the platinum selenide PtSe (R3m) was studied in DFT-r2SCAN, where its volume of the unit cell (hexagonal axes) equals 346.5 Å³ and its number of atoms in the cell equals 18. Within r2SCAN+rVV10, CdCON2H4Cl2 (P-1) is found to have a volume of the conventional unit cell of 281.2 Å³ and a number of atoms in the cell of 22.